{"compound": "C4H8N10O8", "space_group": "P-1", "system": "under 3 GPa pressure", "method": "r²SCAN+D3(BJ)", "hole mass (harmonic mean over directions) [m_e]": 3.729}
{"compound": "ZrPtAl", "space_group": "P-62m", "method": "r2SCAN meta-GGA", "highest phonon frequency [cm-1]": 344, "mean phonon frequency [cm-1]": 177, "Debye temperature of the mean phonon frequency [K]": 340, "widest phonon gap [cm-1]": 72, "zero point energy [meV/atom]": 33.0, "isochoric specific heat at 298 K [J/(g K)]": 0.222}
{"compound": "pyrite-type magnesium dioxide", "system": "n-type carriers", "method": "PBEsol on HSE06 bands", "remark": "At their thermal speed the carriers would travel less than 0.5 nm between collisions, so transport in bands, which the calculation assumes, doesn't hold", "drift mobility at 300 K [cm²/(V s)]": 3.6, "weighted mobility at 300 K [cm²/(V s)]": 190, "diffusion coefficient at 300 K [cm²/s]": 0.093, "momentum relaxation time at 300 K [fs]": 4.9, "acoustic branches share of resistance to nearest 5 percent": 5, "conductivity mass at 300 K [m_e]": 2.4}
{"compound": "CaGe2SrZn2", "space_group": "P-3m1", "method": "r2SCAN meta-GGA", "interband ε2 (0.5 eV)": 3.0, "interband ε2 (0.75 eV)": 0.15, "interband ε2 (1 eV)": 1.5, "interband ε2 (1.25 eV)": 14, "interband ε2 (1.5 eV)": 22, "interband ε2 (2 eV)": 31}
{"compound": "Ca3Ga3N5(100) surface", "space_group": "P-1", "method": "DFT-LDA", "surface energy [J/m2]": 1.26}
{"compound": "amorphous ZrO2", "system": "Ge on Zr's site", "method": "HSE06 hybrid DFT", "remark": "this method missed its lab check; a learned potential made the glass", "standard deviation over sites of the vertical level above valence band (charge -1 to 0) [eV]": 0.75, "standard deviation over sites of the vertical level above valence band (charge -1 to -2) [eV]": 0.50, "standard deviation over sites of the vertical level above valence band (charge -2 to -1) [eV]": 0.27}
{"compound": "C4NbTi2W", "space_group": "P4mm", "method": "HISS", "computed band gap [eV]": 0.00}
{"compound": "C3Co3Cr4Zr2", "space_group": "C2/c", "method": "r2SCAN meta-GGA", "field gradient Vzz (Zr) [×10²¹ V/m²]": 5.04, "field gradient's asymmetry (Zr)": 0.31, "quadrupole coupling size (Zr) [MHz]": 21.4, "highest NQR line (Zr) [MHz]": 6.31}